According to PET-OMAD-S (machine-learned potential), SbGa2AlP4 [C2] has a conventional cell volume of 336.0 Å³ and a number of atoms in the cell of 16. According to HSE06, Be$_{3}$La$_{6}$O$_{24}$Sc$_{4}$Si$_{3}$ [I$\bar{4}$3d, #220] has a conventional cell volume of 1947 Å³, a number of formula units Z of 4 and a volume per atom of 12.17 Å³. According to r²SCAN, TaRu7 [P-6m2] has a conventional cell volume (8 atoms) of 112.1 Å³. At the SevenNet-0 (machine-learned potential) level, O$_{4}$RuZr [I4$_{1}$md, #109] shows a conventional cell volume (24 atoms) of 290.9 Å³.